Computed values

r2SCAN meta-GGA gives the (100) Al₂SiO₄F₂ surface (space group Pnma, no. 62) (outermost layer half a plane of O₂F₄, subsurface 2 Al) a filled surface-state level above Ev of 1.47 eV, a lowest empty surface level below the bottom of the conduction band of 0.46 eV and an average surface stress (fxx + fyy)/2 (positive in tension) of 0.2 N/m.
r2SCAN meta-GGA gives the (100) beta-BeO surface (outermost layer BeO, subsurface BeO) a filled surface-state level above Ev of 0.25 eV and an average surface stress (fxx + fyy)/2 (positive in tension) of -0.8 N/m.
r2SCAN meta-GGA gives the (0001) apatite-type Sr₅As₃O₁₂F surface (outermost layer half a plane of Sr, subsurface 3 O) a filled surface-state level above Ev of 0.15 eV and an average surface stress (fxx + fyy)/2 (positive in tension) of 0.3 N/m.
r2SCAN+U predicts that the (110) α-MnSO₄ surface (outermost layer O, subsurface S and 2 O) has a filled surface-state level above Ev of 0.69 eV, a lowest empty surface level below the bottom of the conduction band of 0.18 eV and an average surface stress (fxx + fyy)/2 (positive in tension) of 0.2 N/m.
r2SCAN meta-GGA gives the (101) surface plane of andalusite (Al₂SiO₅) (outermost layer O, subsurface O and AlSi) a filled surface-state level above Ev of 0.22 eV, a lowest empty surface level below the bottom of the conduction band of 0.44 eV and an average surface stress (fxx + fyy)/2 (positive in tension) of 0.1 N/m.
r2SCAN+U gives the (110) Ni₃Mo₂O₁₁Te surface (space group C2/m, no. 12) (outermost layer O, subsurface Ni, O (out of MoO₂), MoO (out of MoO₂), O and O) a filled surface-state level above Ev of 0.12 eV and an average surface stress (fxx + fyy)/2 (positive in tension) of 0.8 N/m.
r2SCAN meta-GGA gives the (010) PtF₄ surface (space group Fdd2, no. 43) (outermost layer half a plane of F, subsurface half a plane of F and Pt) a filled surface-state level above Ev of 1.10 eV, a lowest empty surface level below the bottom of the conduction band of 0.12 eV and an average surface stress (fxx + fyy)/2 (positive in tension) of 0.3 N/m.
r2SCAN meta-GGA predicts that the (001) beta-AlGaO₃ surface (outermost layer O, subsurface Al) has a filled surface-state level above Ev of 1.44 eV and an average surface stress (fxx + fyy)/2 (positive in tension) of -1.2 N/m.
r2SCAN+rVV10 predicts that the (111) PBr₇ surface (space group Pnma, no. 62) (outermost layer Br, subsurface Br and 2 Br) has a filled surface-state level above Ev of 0.29 eV and an average surface stress (fxx + fyy)/2 (positive in tension) of 0.2 N/m.
r2SCAN meta-GGA predicts that the (001) surface of Y4Zr3O12 (space group P-1) (ending in 2 O over Zr) has a filled surface-state level above Ev of 0.56 eV and an average surface stress (fxx + fyy)/2 (positive in tension) of -1.6 N/m.
r2SCAN meta-GGA gives the (100) AlBa₃O₄F surface (space group Pnma, no. 62) (outermost layer O, subsurface Ba) a filled surface-state level above Ev of 0.45 eV, a lowest empty surface level below the bottom of the conduction band of 1.44 eV and an average surface stress (fxx + fyy)/2 (positive in tension) of 0.8 N/m.
r2SCAN+U gives the (011) MoVCrO₇ surface (space group P-1, no. 2) (outermost layer O, subsurface O, V and O) a filled surface-state level above Ev of 0.46 eV and an average surface stress (fxx + fyy)/2 (positive in tension) of 0.1 N/m.
r2SCAN meta-GGA predicts that the (001) K₂ZnN₄H₈ surface (space group P-1, no. 2) (outermost layer H, subsurface H) has a filled surface-state level above Ev of 0.10 eV and an average surface stress (fxx + fyy)/2 (positive in tension) of 0.1 N/m.
r2SCAN meta-GGA gives the (101) CoLa₂BaS₅ surface (space group I4/mcm, no. 140) (outermost layer half a plane of S, subsurface La) a filled surface-state level above Ev of 0.36 eV and an average surface stress (fxx + fyy)/2 (positive in tension) of 0.3 N/m.
r2SCAN meta-GGA predicts that the (111) surface of SiO2 (space group Fd-3m) (ending in half a plane of O over Si) has a filled surface-state level above Ev of 3.60 eV, a lowest empty surface level below the bottom of the conduction band of 1.11 eV and an average surface stress (fxx + fyy)/2 (positive in tension) of 2.4 N/m.
r2SCAN+rVV10 gives the (201) surface of stibnite Sb2S3 (space group Pnma) (ending in S over 2 Sb) a filled surface-state level above Ev of 0.10 eV, a lowest empty surface level below the bottom of the conduction band of 0.14 eV and an average surface stress (fxx + fyy)/2 (positive in tension) of 0.2 N/m.
r2SCAN meta-GGA gives the (10-11) Ru₂CaO₆ surface (space group P-31m, no. 162) (outermost layer half a plane of Ca, subsurface O) a filled surface-state level above Ev of 0.62 eV, a lowest empty surface level below the bottom of the conduction band of 0.10 eV and an average surface stress (fxx + fyy)/2 (positive in tension) of 0.5 N/m.
r2SCAN meta-GGA gives the (10-11) ZnSiO₃ ilmenite surface (outermost layer O, subsurface Si) a filled surface-state level above Ev of 0.20 eV, a lowest empty surface level below the bottom of the conduction band of 0.50 eV and an average surface stress (fxx + fyy)/2 (positive in tension) of 1.2 N/m.
r2SCAN meta-GGA gives the (0001) Ca₂NI surface (space group P6₃/mmc, no. 194) (outermost layer half a plane of I, subsurface Ca) a filled surface-state level above Ev of 0.13 eV, a lowest empty surface level below the bottom of the conduction band of 0.35 eV and an average surface stress (fxx + fyy)/2 (positive in tension) of 0.9 N/m.
r2SCAN meta-GGA predicts that the (01-15) delafossite CuYO₂ surface (space group R-3m, no. 166) (outermost layer half a plane of YO₂, subsurface Cu) has a filled surface-state level above Ev of 0.53 eV, a lowest empty surface level below the bottom of the conduction band of 0.98 eV and an average surface stress (fxx + fyy)/2 (positive in tension) of 1.1 N/m.
r2SCAN meta-GGA gives the (010) VZn₂BiO₆ surface (space group P-1, no. 2) (outermost layer ZnO, subsurface O) a filled surface-state level above Ev of 0.18 eV and an average surface stress (fxx + fyy)/2 (positive in tension) of -1.5 N/m.
r2SCAN meta-GGA gives the (01-1) Sr₂Sc₂B₄O₁₁ surface (space group P-1, no. 2) (outermost layer Sr, subsurface O) a filled surface-state level above Ev of 0.23 eV, a lowest empty surface level below the bottom of the conduction band of 0.21 eV and an average surface stress (fxx + fyy)/2 (positive in tension) of 0.0 N/m.
r2SCAN meta-GGA predicts that the (110) Li₂GeO₃ surface (space group Cmc2₁, no. 36) (outermost layer LiO, subsurface LiGeO) has a filled surface-state level above Ev of 0.43 eV and an average surface stress (fxx + fyy)/2 (positive in tension) of 0.0 N/m.
r2SCAN meta-GGA gives the (11-26) BaCa₆O₁₇P₄ surface (space group R-3m, no. 166) (outermost layer half a plane of O, subsurface Ca, O, half a plane of O and O) a filled surface-state level above Ev of 0.13 eV, a lowest empty surface level below the bottom of the conduction band of 0.42 eV and an average surface stress (fxx + fyy)/2 (positive in tension) of 0.4 N/m.